Compound & Symmetry & System & Functional & Enthalpy difference with respect to the P42/mnm structure [meV atom⁻¹] \\
\hline
carbon diselenide & Cmce, No. 64 & P = 2 GPa & rVV10 & -40.95 \\